crystal  symmetry  functional  nearest neighbours (Ga–Al) [Å]  nearest neighbours (Ba–Ga) [Å]
intermetallic BaGa2Al4  No. 65  r²SCAN  2.63  3.45